Calculated properties

When AuIrLa3 [Cmcm] is calculated with r²SCAN, the a-axis lattice constant is 4.203 Å, the b is 13.43 Å and the lattice constant c is 10.77 Å.
When LiRb2S4V [Fddd] (for T = 300 K) is calculated with r2SCAN+rVV10, the 3rd-order/2nd-order force ratio in percent for thermal displacements with classical statistics is 20, the percentage contribution of four-phonon processes to the scattering of heat-carrying phonons is 27 and the percentage of κ_lat carried by phonon coherences is 27.
When NbPtZr2 [Ama2] is calculated with r²SCAN, the 4d-projected local density of states at the Fermi level per eV per zirconium atom is 0.70, the 4d-projected local density of states at the Fermi level per eV per niobium atom is 0.91 and the 5d-projected local density of states at the Fermi level per eV per platinum atom is 0.27.
When AsNa4Sc(111) [P4/nmm] is calculated with r²SCAN, the vacuum work function is 2.9 eV.
When Li7NbO6 [R3] is calculated with r2SCAN shifted to the HSE06 gap, the direct absorption onset at α = 1 μm⁻¹ is 5.61 eV, the calculated absorption onset relative to the band gap is 0.25 eV, the direct absorption onset at α = 10 μm⁻¹ is 5.66 eV, the α at 589 nm (direct transitions only) is 0.00 per μm and the maximum theoretical PV efficiency for a 0.5-micrometer-thick absorber (direct absorption only) is 0.0 %.
We ran r²SCAN on AgF4LiZn [Imma] and found that its energy above the ground-state hull is 63 meV/atom, its E_coh per atom is 3.64 eV atom⁻¹ and its density is 4.81 g/cm^3.
When Cs2Sc2Se6Zr [C2/m] is calculated with r2SCAN+rVV10 shifted to the HSE06 gap, the calculated absorption onset relative to the band gap is 0.69 eV, the direct absorption onset at α = 10 μm⁻¹ is 2.62 eV, the α at 589 nm (direct transitions only) is 0.00 per μm and the maximum theoretical PV efficiency for a 0.5-micrometer-thick absorber (direct absorption only) is 7.8 %.
When a nanosheet of Ge2SbSe3 [P2_1/m] (2 monolayers) is calculated with rVV10, the cleaving energy is 0.5 J m⁻².
We ran HSE06 on gamma-MnS and found that its calculated VBM–CBM gap is 3.9 eV.
When Mo3S4Se2Te2W [P3m1] (P3m1 configuration, 8% heteroatomic pairs) is calculated with r2SCAN+D3(BJ), the ΔHf is -0.7 eV atom⁻¹.
When FeY2Zn [P4/mmm] is calculated with r²SCAN, the magnetic moment per atom is 0.4 μ_B/atom.
When Rb2ReBr2Cl4 [I4/mmm] is calculated with r2SCAN+rVV10 shifted to the HSE06 gap, the long-wavelength limit of the optical refractive index n∞ is 1.89, the clamped-ion dielectric permittivity ε(∞) is 3.58, the RI at 589 nm is 1.96, the optical anisotropy Δn in the long-wavelength limit is 0.076, the birefringence Δn at 589 nm is 0.101 and the Abbe number (νd) is 15.
We ran r2SCAN+rVV10 on C16H16N2 [P21/c] and found that its energy above the ground-state hull is 189 meV/atom, its E_coh per atom is 5.00 eV atom⁻¹ and its density is 1.24 g/cm^3.
We ran r2SCAN+U on BaCrLaO4 [I4mm] and found that its barium 5p occupation number per atom is 5.8, its centre of gravity of the occupied Ba 5p states with respect to the top of the valence band is -10.93 eV, its lanthanum 5d occupation number per atom is 1.2, its centre of gravity of the occupied La 5d states with respect to the top of the valence band is -2.97 eV, its lanthanum 4f occupation number per atom is 0.2 and its centre of gravity of the occupied La 4f states with respect to the top of the valence band is -2.20 eV.
When InIr4Y5 [P4/mmm] is calculated with r²SCAN, the 4d-projected local density of states at the Fermi level per eV per yttrium atom is 0.22, the 5d-projected local density of states at the Fermi level per eV per iridium atom is 0.41, the 5s-projected local density of states at the Fermi level per eV per indium atom is 0.042 and the 5p-projected local density of states at the Fermi level per eV per indium atom is 0.43.
When Ag2GeO3 [P2_12_12_1] is calculated with r²SCAN, the stiffness coefficient c44 is 21.6 GPa, the stiffness coefficient c55 is 20.1 GPa and the stiffness coefficient c66 is 23.7 GPa.